DFT results

Crystal & Space group & Method & Result \\
\hline
TaAg₃ & Pm3̄m & r2SCAN & calculated density 11.88 g/cm3; nearest-neighbor distance averaged over all atoms 2.922 Å; cell parameter a 4.132 Å; average Ag-site bond length (12 nearest neighbors) 2.922 Å \\
ordered TlI₀.₅Cl₀.₅ & Fm3̄m & r2SCAN+rVV10 & ΔEf -0.93 eV atom⁻¹ \\
Sc₂NH & R3̄m & r2SCAN & calculated bandgap energy 0.00 eV \\
PtTeCl & Pnma & HSEsol & calculated bandgap energy 1.05 eV \\
Sr₂Sb & I4/mmm & r2SCAN & ΔEf -1.05 eV atom⁻¹ \\
LuSbSe₃ & Pnma & r2SCAN+rVV10 & volume 25.2 Å³ per atom \\
Be₂Os(CN)₆ & P1 & r2SCAN, of the electrons alone, at long wavelengths & birefringence 0.243; refractive index 1.894 \\
Ni₆PtSb & P6̄m2 & r2SCAN & calculated density 11.37 g/cm3; decomposition energy ΔEd (compound minus competing phases) 63 meV per atom; E_coh per atom 4.58 eV atom⁻¹; density of states at the Fermi level 1.35 per eV per atom \\